Computed values

Bi1 In1 Ni2 Zr2 (I-42d, tetragonal), at 600 kelvin | r2SCAN meta-GGA | phonon frequency below which 50% of the heat is carried for a grain size of 100 nm 69 cm-1 | phonon frequency below which 90% of the heat is carried for a grain size of 100 nm 157 cm-1
B1 K1 Mg1 O3 (P2<sub>1</sub>3, cubic), at 600 kelvin | r2SCAN meta-GGA | phonon frequency below which 50% of the heat is carried for a grain size of 100 nm 67 cm-1 | phonon frequency below which 90% of the heat is carried for a grain size of 100 nm 186 cm-1
Ca1 Mg1 Se2 (R-3m, rhombohedral), at 300 kelvin | r2SCAN meta-GGA | phonon frequency below which 50% of the heat is carried for a grain size of 100 nm 100 cm-1 | phonon frequency below which 90% of the heat is carried for a grain size of 100 nm 169 cm-1
Ba2 O6 Ru1 Sr1 (I4/m, tetragonal), at 300 kelvin | r2SCAN meta-GGA | phonon frequency below which 50% of the heat is carried for a grain size of 100 nm 81 cm-1 | phonon frequency below which 90% of the heat is carried for a grain size of 100 nm 400 cm-1
Ba3 Ir2 O9 (R-3c, rhombohedral), at 300 kelvin | r2SCAN meta-GGA | phonon frequency below which 50% of the heat is carried for a grain size of 100 nm 53 cm-1 | phonon frequency below which 90% of the heat is carried for a grain size of 100 nm 152 cm-1
Ag1 In1 S4 Sn1 (Imma, orthorhombic), at 600 kelvin | r2SCAN meta-GGA | phonon frequency below which 50% of the heat is carried for a grain size of 100 nm 38 cm-1 | phonon frequency below which 90% of the heat is carried for a grain size of 100 nm 166 cm-1
Al1 Cu1 S1 Se1 (I2<sub>1</sub>2<sub>1</sub>2<sub>1</sub>, orthorhombic), at 300 kelvin | r2SCAN meta-GGA | phonon frequency below which 50% of the heat is carried for a grain size of 100 nm 47 cm-1 | phonon frequency below which 90% of the heat is carried for a grain size of 100 nm 141 cm-1
wurtzite AlP, at 600 kelvin | r2SCAN meta-GGA | phonon frequency below which 50% of the heat is carried for a grain size of 100 nm 147 cm-1 | phonon frequency below which 90% of the heat is carried for a grain size of 100 nm 265 cm-1
Bi6SeO12 (R-3), at 300 K | r2SCAN meta-GGA | phonon frequency below which 50% of the heat is carried for a grain size of 100 nm 41 cm-1 | phonon frequency below which 90% of the heat is carried for a grain size of 100 nm 232 cm-1
Ga2 S2 Se2 Sr1 (Cccm, orthorhombic), at 300 kelvin | r²SCAN+rVV10 | phonon frequency below which 50% of the heat is carried for a grain size of 100 nm 53 cm-1 | phonon frequency below which 90% of the heat is carried for a grain size of 100 nm 164 cm-1
B1 Dy3 O9 W1 (P6<sub>3</sub>, hexagonal), at 300 kelvin | r2SCAN meta-GGA | phonon frequency below which 50% of the heat is carried for a grain size of 100 nm 55 cm-1 | phonon frequency below which 90% of the heat is carried for a grain size of 100 nm 231 cm-1
ordered Ba<sub>0.2</sub>Ca<sub>0.8</sub>Te (C2/m, monoclinic), at 600 kelvin | r²SCAN+rVV10 | phonon frequency below which 50% of the heat is carried for a grain size of 100 nm 49 cm-1 | phonon frequency below which 90% of the heat is carried for a grain size of 100 nm 89 cm-1
ordered CrSe<sub>1.5</sub>S<sub>0.5</sub> (P3m1, trigonal), at 600 kelvin | r²SCAN+rVV10 | phonon frequency below which 50% of the heat is carried for a grain size of 100 nm 79 cm-1 | phonon frequency below which 90% of the heat is carried for a grain size of 100 nm 127 cm-1
Cl18 Nb6 Tl2 V1 (R-3, rhombohedral), at 600 kelvin | r²SCAN+U | phonon frequency below which 50% of the heat is carried for a grain size of 100 nm 68 cm-1 | phonon frequency below which 90% of the heat is carried for a grain size of 100 nm 230 cm-1
N1 Sb1 Sr4 Te1 (Cmcm, orthorhombic), at 300 kelvin | r²SCAN+rVV10 | phonon frequency below which 50% of the heat is carried for a grain size of 100 nm 52 cm-1 | phonon frequency below which 90% of the heat is carried for a grain size of 100 nm 289 cm-1
As1 Br3 Ca3 (Pm-3m, cubic), at 300 kelvin | r²SCAN+rVV10 | phonon frequency below which 50% of the heat is carried for a grain size of 100 nm 102 cm-1 | phonon frequency below which 90% of the heat is carried for a grain size of 100 nm 174 cm-1
Mn1 O8 Sc2 Te1 (Cmmm, orthorhombic), at 300 kelvin | r²SCAN+U | phonon frequency below which 50% of the heat is carried for a grain size of 100 nm 130 cm-1 | phonon frequency below which 90% of the heat is carried for a grain size of 100 nm 344 cm-1
Pb1 Se1 (Cm, monoclinic), at 300 kelvin | r²SCAN+rVV10 | phonon frequency below which 50% of the heat is carried for a grain size of 100 nm 28 cm-1 | phonon frequency below which 90% of the heat is carried for a grain size of 100 nm 63 cm-1
S3 Se1 Sn3 (P2<sub>1</sub>/m, monoclinic), at 300 kelvin | r²SCAN+rVV10 | phonon frequency below which 50% of the heat is carried for a grain size of 100 nm 47 cm-1 | phonon frequency below which 90% of the heat is carried for a grain size of 100 nm 152 cm-1
Pr2 S5 Sn1 (Pbam, orthorhombic), at 300 kelvin | r2SCAN meta-GGA | phonon frequency below which 50% of the heat is carried for a grain size of 100 nm 70 cm-1 | phonon frequency below which 90% of the heat is carried for a grain size of 100 nm 162 cm-1
Nd2 O4 Se1 Si1 (Pbcm, orthorhombic), at 600 kelvin | r2SCAN meta-GGA | phonon frequency below which 50% of the heat is carried for a grain size of 100 nm 71 cm-1 | phonon frequency below which 90% of the heat is carried for a grain size of 100 nm 374 cm-1
ZnIn2GeN4 (I-42m), at 600 K | r2SCAN meta-GGA | phonon frequency below which 50% of the heat is carried for a grain size of 100 nm 88 cm-1 | phonon frequency below which 90% of the heat is carried for a grain size of 100 nm 163 cm-1
Ag1 O1 Rb1 (I4/mmm, tetragonal), at 300 kelvin | r2SCAN meta-GGA | phonon frequency below which 50% of the heat is carried for a grain size of 100 nm 38 cm-1 | phonon frequency below which 90% of the heat is carried for a grain size of 100 nm 80 cm-1
As1 Ca1 Cu1 (P6<sub>3</sub>/mmc, hexagonal), at 300 kelvin | r2SCAN meta-GGA | phonon frequency below which 50% of the heat is carried for a grain size of 100 nm 90 cm-1 | phonon frequency below which 90% of the heat is carried for a grain size of 100 nm 157 cm-1